Simulation summary

PET-MAD, harmonic, on a structure that the potential relaxed and DFT didn't gives Ni$_3$RuSb$_3$ [No. 4] a ratio of the lowest phonon gap's upper edge to its lower (1 if there is no gap) by a learned potential of 1, a zero-point energy by a learned potential of 27.3 meV per atom and a vibrational entropy at 298 K by a learned potential of 254.1 J/(mol K).
PET-MAD, harmonic, on a structure that the potential relaxed and DFT didn't predicts that Hf$_2$TiN$_4$ [No. 36] has a ratio of the lowest phonon gap's upper edge to its lower (1 if there is no gap) by a learned potential of 1, a zero-point energy by a learned potential of 70.2 meV per atom and a vibrational entropy at 298 K by a learned potential of 130.9 J/(mol K).
PET-MAD, harmonic, on a structure that the potential relaxed and DFT didn't gives CaZn$_2$O$_3$ [No. 36] a ratio of the lowest phonon gap's upper edge to its lower (1 if there is no gap) by a learned potential of 1.06, a zero-point energy by a learned potential of 57.2 meV per atom and a vibrational entropy at 298 K by a learned potential of 135.0 J/(mol K).
a learned potential, harmonic, on a structure that the potential relaxed and DFT didn't gives 8H-SiC [No. 186] a ratio of the lowest phonon gap's upper edge to its lower (1 if there is no gap) by a learned potential of 1.17, a zero-point energy by a learned potential of 113.2 meV per atom and a vibrational entropy at 298 K by a learned potential of 16.0 J/(mol K). Experimentally, SiC (phase not stated) has a standard entropy of 3.95 cal/(mol K) (298 K).
a learned potential, harmonic, on a structure that the potential relaxed and DFT didn't predicts that Y$_5$Ir$_4$Si$_{10}$ [No. 127] has a ratio of the lowest phonon gap's upper edge to its lower (1 if there is no gap) by a learned potential of 1.06, a zero-point energy by a learned potential of 40.6 meV per atom and a vibrational entropy at 298 K by a learned potential of 547 J/(mol K).
a learned potential, harmonic, on a structure that the potential relaxed and DFT didn't gives Ba$_3$Zn$_4$ [No. 71] a ratio of the lowest phonon gap's upper edge to its lower (1 if there is no gap) by a learned potential of 1, a zero-point energy by a learned potential of 15.1 meV per atom and a vibrational entropy at 298 K by a learned potential of 354.9 J/(mol K).
PET-MAD, harmonic, on a structure that the potential relaxed and DFT didn't predicts that YBiIrSe$_5$ [No. 11] has a ratio of the lowest phonon gap's upper edge to its lower (1 if there is no gap) by a learned potential of 1, a zero-point energy by a learned potential of 25.1 meV per atom and a vibrational entropy at 298 K by a learned potential of 315.2 J/(mol K).
PET-MAD, harmonic, on a structure that the potential relaxed and DFT didn't predicts that Nb3N4 [Cmcm] has a ratio of the lowest phonon gap's upper edge to its lower (1 if there is no gap) by a learned potential of 1.04, a zero-point energy by a learned potential of 69.5 meV per atom and a vibrational entropy at 298 K by a learned potential of 121.8 J/(mol K).
PET-MAD, harmonic, on a structure that the potential relaxed and DFT didn't gives Sn2WO4 [Pnc2] a ratio of the lowest phonon gap's upper edge to its lower (1 if there is no gap) by a learned potential of 1, a zero-point energy by a learned potential of 52.4 meV per atom and a vibrational entropy at 298 K by a learned potential of 193.9 J/(mol K).
a learned potential, harmonic, on a structure that the potential relaxed and DFT didn't predicts that Ta3Re2B2 [Cmmm] has a ratio of the lowest phonon gap's upper edge to its lower (1 if there is no gap) by a learned potential of 2.19, a zero-point energy by a learned potential of 53.2 meV per atom and a vibrational entropy at 298 K by a learned potential of 173.6 J/(mol K).
a learned potential, harmonic, on a structure that the potential relaxed and DFT didn't gives LuScSbAs [No. 160] a ratio of the lowest phonon gap's upper edge to its lower (1 if there is no gap) by a learned potential of 1.06, a zero-point energy by a learned potential of 27.4 meV per atom and a vibrational entropy at 298 K by a learned potential of 145.2 J/(mol K).
a learned potential, harmonic, on a structure that the potential relaxed and DFT didn't gives YMg$_9$ [No. 187] (element: Y) a ratio of the lowest phonon gap's upper edge to its lower (1 if there is no gap) by a learned potential of 1, a zero-point energy by a learned potential of 29.5 meV per atom, a vibrational entropy at 298 K by a learned potential of 337 J/(mol K), a mean frequency of Y's vibrations by a learned potential of 110 cm⁻¹ and a root-mean-square displacement of Y along one axis at 298 K by a learned potential of 0.117 Å.
PET-OMat, harmonic, on a structure that the potential relaxed and DFT didn't gives Y$_2$Ni$_2$S$_5$ [No. 36] a ratio of the lowest phonon gap's upper edge to its lower (1 if there is no gap) by a learned potential of 1, a zero-point energy by a learned potential of 35.8 meV per atom and a vibrational entropy at 298 K by a learned potential of 271.8 J/(mol K).
a learned potential, harmonic, on a structure that the potential relaxed and DFT didn't predicts that Ni5CuGeSi [P4/mmm] (element: Ge) has a ratio of the lowest phonon gap's upper edge to its lower (1 if there is no gap) by a learned potential of 1, a zero-point energy by a learned potential of 38.1 meV per atom, a vibrational entropy at 298 K by a learned potential of 223.2 J/(mol K), a mean frequency of Ge's vibrations by a learned potential of 169 cm⁻¹ and a root-mean-square displacement of Ge along one axis at 298 K by a learned potential of 0.069 Å.
a learned potential, harmonic, on a structure that the potential relaxed and DFT didn't predicts that CaCrP2O7 [P-1] (element: Ca) has a ratio of the lowest phonon gap's upper edge to its lower (1 if there is no gap) by a learned potential of 1.04, a zero-point energy by a learned potential of 92.4 meV per atom, a vibrational entropy at 298 K by a learned potential of 179 J/(mol K) and a mean frequency of Ca's vibrations by a learned potential of 203 cm⁻¹.
a learned potential, harmonic, on a structure that the potential relaxed and DFT didn't gives LiMgAs [No. 216] a ratio of the lowest phonon gap's upper edge to its lower (1 if there is no gap) by a learned potential of 1.15, a zero-point energy by a learned potential of 43.7 meV per atom and a vibrational entropy at 298 K by a learned potential of 77.1 J/(mol K).
PET-MAD, harmonic, on a structure that the potential relaxed and DFT didn't predicts that LaYMgO$_4$ [No. 62] has a ratio of the lowest phonon gap's upper edge to its lower (1 if there is no gap) by a learned potential of 1, a zero-point energy by a learned potential of 56.6 meV per atom and a vibrational entropy at 298 K by a learned potential of 153.3 J/(mol K).
PET-MAD, harmonic, on a structure that the potential relaxed and DFT didn't gives PdHf$_2$O$_5$ [No. 5] a ratio of the lowest phonon gap's upper edge to its lower (1 if there is no gap) by a learned potential of 1, a zero-point energy by a learned potential of 66.2 meV per atom and a vibrational entropy at 298 K by a learned potential of 157.6 J/(mol K).
PET-OMat, harmonic, on a structure that the potential relaxed and DFT didn't predicts that Ag$_3$NiNbO$_5$ [No. 2] has a ratio of the lowest phonon gap's upper edge to its lower (1 if there is no gap) by a learned potential of 1.04, a zero-point energy by a learned potential of 51.0 meV per atom and a vibrational entropy at 298 K by a learned potential of 277 J/(mol K).
PET-MAD, harmonic, on a structure that the potential relaxed and DFT didn't predicts that Au$_2$TiSi [No. 59] has a ratio of the lowest phonon gap's upper edge to its lower (1 if there is no gap) by a learned potential of 1.04, a zero-point energy by a learned potential of 34.0 meV per atom and a vibrational entropy at 298 K by a learned potential of 144.4 J/(mol K).
a learned potential, harmonic, on a structure that the potential relaxed and DFT didn't gives Ta$_3$WOsB$_2$ [No. 38] a ratio of the lowest phonon gap's upper edge to its lower (1 if there is no gap) by a learned potential of 2.18, a zero-point energy by a learned potential of 51.9 meV per atom and a vibrational entropy at 298 K by a learned potential of 179.9 J/(mol K).
PET-MAD, harmonic, on a structure that the potential relaxed and DFT didn't gives Mg$_3$SbP [No. 185] a ratio of the lowest phonon gap's upper edge to its lower (1 if there is no gap) by a learned potential of 1.11, a zero-point energy by a learned potential of 36.9 meV per atom and a vibrational entropy at 298 K by a learned potential of 154.5 J/(mol K).
PET-MAD, harmonic, on a structure that the potential relaxed and DFT didn't gives Zr2SnO6 [Pbcn] a ratio of the lowest phonon gap's upper edge to its lower (1 if there is no gap) by a learned potential of 1, a zero-point energy by a learned potential of 67.5 meV per atom and a vibrational entropy at 298 K by a learned potential of 166.5 J/(mol K).
PET-MAD, harmonic, on a structure that the potential relaxed and DFT didn't gives Sc$_2$GaN$_3$ [No. 44] a ratio of the lowest phonon gap's upper edge to its lower (1 if there is no gap) by a learned potential of 1, a zero-point energy by a learned potential of 71.7 meV per atom and a vibrational entropy at 298 K by a learned potential of 96.6 J/(mol K).
PET-MAD, harmonic, on a structure that the potential relaxed and DFT didn't predicts that W$_6$Ge [No. 129] has a ratio of the lowest phonon gap's upper edge to its lower (1 if there is no gap) by a learned potential of 1, a zero-point energy by a learned potential of 28.4 meV per atom and a vibrational entropy at 298 K by a learned potential of 239.4 J/(mol K).
a learned potential, harmonic, on a structure that the potential relaxed and DFT didn't predicts that NiPt7Si4 [P-43m] has a ratio of the lowest phonon gap's upper edge to its lower (1 if there is no gap) by a learned potential of 1.61, a zero-point energy by a learned potential of 37.9 meV per atom and a vibrational entropy at 298 K by a learned potential of 368 J/(mol K).
a learned potential, harmonic, on a structure that the potential relaxed and DFT didn't predicts that LaAg$_8$Al$_4$ [No. 140] (element: La) has a ratio of the lowest phonon gap's upper edge to its lower (1 if there is no gap) by a learned potential of 1.05, a zero-point energy by a learned potential of 27.3 meV per atom, a vibrational entropy at 298 K by a learned potential of 494 J/(mol K), a mean frequency of La's vibrations by a learned potential of 76 cm⁻¹ and a root-mean-square displacement of La along one axis at 298 K by a learned potential of 0.109 Å.
PET-MAD, harmonic, on a structure that the potential relaxed and DFT didn't gives YHfSnN$_3$ [No. 62] a ratio of the lowest phonon gap's upper edge to its lower (1 if there is no gap) by a learned potential of 1, a zero-point energy by a learned potential of 57.1 meV per atom and a vibrational entropy at 298 K by a learned potential of 140.4 J/(mol K).
PET-MAD, harmonic, on a structure that the potential relaxed and DFT didn't gives Mg$_2$WSe$_4$ [No. 8] a ratio of the lowest phonon gap's upper edge to its lower (1 if there is no gap) by a learned potential of 1, a zero-point energy by a learned potential of 31.7 meV per atom and a vibrational entropy at 298 K by a learned potential of 231.7 J/(mol K).
PET-MAD, harmonic, on a structure that the potential relaxed and DFT didn't gives YPSe$_3$ [No. 14] a ratio of the lowest phonon gap's upper edge to its lower (1 if there is no gap) by a learned potential of 1.58, a zero-point energy by a learned potential of 30.8 meV per atom and a vibrational entropy at 298 K by a learned potential of 179.5 J/(mol K).
a learned potential, harmonic, on a structure that the potential relaxed and DFT didn't gives Na$_2$CoGeO$_4$ [No. 31] a ratio of the lowest phonon gap's upper edge to its lower (1 if there is no gap) by a learned potential of 1.07, a zero-point energy by a learned potential of 64.8 meV per atom and a vibrational entropy at 298 K by a learned potential of 163.2 J/(mol K).
a learned potential, harmonic, on a structure that the potential relaxed and DFT didn't gives D03-ordered Fe$_3$Al a ratio of the lowest phonon gap's upper edge to its lower (1 if there is no gap) by a learned potential of 1.1, a zero-point energy by a learned potential of 42.6 meV per atom and a vibrational entropy at 298 K by a learned potential of 104.0 J/(mol K).